First-principles data

compound; space group; method; remark; total spin moment per formula unit [μB]
rubidium lithium gadolinium chloride Rb2LiGdCl6; Fm-3m, No. 225; PBE+U; -; 7.0
Ti2W3B6; I41md; r2SCAN meta-GGA; -; 0.00
Fe-Al compound Fe2Al3; I4/mmm, No. 139; r2SCAN meta-GGA; -; 0.00
C14 TaMn2; -; r2SCAN meta-GGA; in its own antiferromagnetic order; 0.00
lanthanum nickel silicide LaNi2Si; Cmcm, No. 63; r2SCAN meta-GGA; -; 0.00
Mn-Co compound MnCo5; Cmmm, No. 65; r2SCAN meta-GGA; -; 12.50
bismuth aluminum sulfide BiAl2S4; P4/nnc, No. 126; r2SCAN+rVV10; -; 0.00
Ni5Cd; P4/mmm; MS2; another spin order may be lower; 3.23
Ta3Ag2Au2; I4/mmm; r2SCAN meta-GGA; -; 0.00
hafnium zirconium nitride HfZr3N2; P-3m1, No. 164; r2SCAN meta-GGA; the magnetic order is undecided; 0.77
LiNiPO4; Pnma, No. 62; DFT-LDA; in its own antiferromagnetic order; 0.00
iron cobalt germanide FeCoGe2; P21, No. 4; r2SCAN meta-GGA; -; 0.00
silver bismuth tantalum oxide Ag2BiTaO6; R-3, No. 148; r2SCAN meta-GGA; -; 0.00
Cu2GeO3; Cc; r2SCAN meta-GGA; -; 0.00
cesium magnesium iron telluride CsMgFeTe3; Cmcm, No. 63; HSE06 hybrid DFT; -; 0.00
Fe-Co-Pt-Ni compound Fe3CoPtNi; P4mm, No. 99; GGA-PBE; another spin order may be lower; 11.20
yttrium gallium molybdenum oxide YGaMoO6; P212121, No. 19; r2SCAN meta-GGA; -; 0.00
copper cadmium tin oxide CuCdSn2O6; R3, No. 146; AM05; another spin order may be lower; 1.00
Na5Ca3Sb2O10; P1, No. 1; r2SCAN+U; -; 0.00
barium strontium rhodium oxide Ba3SrRh2O9; P-3m1, No. 164; GGA-PBEsol; -; 4.00
sodium osmium oxide Na2OsO5; Cc, No. 9; r2SCAN meta-GGA; -; 0.00
K(PF6)Kr; F-43m, No. 216; r2SCAN meta-GGA; -; 0.00
Ba-Rh-Pt-Sn compound BaRhPtSn2; P4/nmm, No. 129; r2SCAN meta-GGA; -; 0.11
manganese nickel nitride MnNi3N; Pm-3m, No. 221; GGA-PBE; -; 5.2
Co-Ni-Cu-Al compound CoNiCuAl3; P2/m, No. 10; GGA-PBE; -; 0.00
Co-Sn compound CoSn; Pm-3m, No. 221; WC; another spin order may be lower; 0.58
Cu3SbS4; P-43m, No. 215; HSE06 hybrid DFT; -; 0.00
rubidium lithium silver fluoride Rb2LiAgF6; Fm-3m, No. 225; r2SCAN meta-GGA; -; 0.00
half-Heusler HfIrBi; F-43m; r2SCAN+rVV10; -; 0.00
Sr-Pb-Sn compound SrPbSn2; R-3m, No. 166; r2SCAN meta-GGA; -; 0.00
praseodymium ruthenium phosphide PrRu4P12; Im-3, No. 204; r2SCAN meta-GGA; 4f moments left out; 0.00
LiAlSi2O6; C2/c, No. 15; r2SCAN meta-GGA; -; 0.00